First-principles data

With r2SCAN+rVV10 with HSE06 band edges, we obtain for antisite cadmium on the silver sublattice in stannite Ag₂CdSnS₄ (remark: further charges may be stable) an ε(+/0) − E_v of 1.29 eV and an E_c − ε(+/0) of 0.02 eV.

Calculations on I4/mmm WSi2(001) on I-4 ZnAl2Te4(100) with r2SCAN+rVV10 yield a shortest nearest-neighbour distance across the interface of 2.51 Å and an interface dipole Δ of -0.338 eV.